Calculated properties

hybrid DFT (HSE06) gives Mg3Cd2HgTe6 (No. 8) (+1.5% strain applied along the [100] axis) a maximum first-shell bond length around tellurium of 2.857 angstrom and a strain averaged over the two transverse directions of -0.501 %.